First-principles data

Formula  Space group  Theory  Remark  Net moment [μB/formula unit]
MnPt2Ni9  P4/mmm  WC  another spin order may be lower  9.47